Simulation summary

[DFT (r2SCAN)] Ag₂La₃Zn₂ in Immm: volume = 25.9 Å³ per atom
[PET-OMat-S (machine-learned potential)] Cd2Pt6Si in C2/m: volume = 17.3 Å³ per atom
[r2SCAN+rVV10] copper zinc silicon selenide in I4̄: volume = 20.9 Å³ per atom
[DFT (PBEsol)] InScPt2Ga2 in P-3m1: volume = 17.0 Å³ per atom